DFT results

lithium hydrogen phosphate (Pmn21) by GGA-PBEsol => lowest eigenvalue of the piezoelectric strain tensor d_3jk (field along polar axis 3) -10.0 pC/N, maximum thickness-shear electromechanical coupling coefficient k² 18.4 %, maximum effective transverse piezoelectric coefficient e31,f 0.66 C m⁻², (e31,f²/ε)_max 7.2 GPa
calcium imide (R3m) by GGA-PBEsol => lowest eigenvalue of the piezoelectric strain tensor d_3jk (field along polar axis 3) 1.0 pC/N, maximum thickness-shear electromechanical coupling coefficient k² 18.8 %, maximum effective transverse piezoelectric coefficient e31,f 2.01 C m⁻², (e31,f²/ε)_max 17.3 GPa
lithium metagermanate (Cmc21) by r²SCAN => lowest eigenvalue of the piezoelectric strain tensor d_3jk (field along polar axis 3) -5.7 pC/N, maximum thickness-shear electromechanical coupling coefficient k² 11.4 %, maximum effective transverse piezoelectric coefficient e31,f 0.74 C m⁻², (e31,f²/ε)_max 7.4 GPa